First-principles data

tetragonal LaNi₂SnSb in P4/nmm was studied in r2SCAN meta-GGA, where its interband part of Im ε(ω) at a photon energy of 0.5 eV equals 49, its interband part of Im ε(ω) at a photon energy of 0.75 eV equals 35, its interband part of Im ε(ω) at a photon energy of 1 eV equals 26, its interband part of Im ε(ω) at a photon energy of 1.25 eV equals 20, its interband part of Im ε(ω) at a photon energy of 1.5 eV equals 19 and its interband part of Im ε(ω) at a photon energy of 2 eV equals 15. Within r2SCAN meta-GGA, orthorhombic Fe₂Co in Cmmm is found to have a main component Vzz of the EFG tensor at Co of 0.40 ×10²¹ V/m², a cobalt electric field gradient (EFG) asymmetry parameter of 0.09, a magnitude of e²qQ/h at the Co site of 4.08 MHz and a highest Co NQR frequency of 0.874 MHz. BaNiSnGe2 in I4mm was studied in DFT (PBEsol), where its c33 equals 121.1 GPa, its c44 equals 46.53 GPa, its direction-averaged Drude plasma frequency equals 4.729 eV, its ħω_p,ab equals 5.103 eV, its Drude plasma frequency for light polarized along c equals 3.874 eV and its directionally averaged resistivity–mean free path product equals 15.94 10⁻¹⁶ Ω m². Within MACE-MPA-0 (machine-learned potential), TiNbCo2Cu2 in P-3m1 is found to have an average volume per atom of 13 A^3/atom. Within r2SCAN+rVV10, monoclinic C₄H₁₂N₁₄O₂ in P2₁/c is found to have a C46 of -0.9 GPa. Within r2SCAN+rVV10, trirutile ZnSb₂O₆(100) covered by TiSi₂(111) [Fddd] is found to have a minimum distance across the interface d_min of 1.62 Å and a dipole potential step across the interface of -1.51 eV. tetragonal BaAu₄In₂ in I4/mmm was studied in r2SCAN meta-GGA, where its incompressibility equals 74 GPa. monoclinic K₂Be(SeO₄)₂·2H₂O in P2₁/c was studied in r2SCAN meta-GGA, where its C44 equals 9.1 GPa, its C55 equals 10.6 GPa, its C66 equals 13.7 GPa, its C15 equals 1.9 GPa, its C25 equals 0.1 GPa and its C35 equals -6.3 GPa.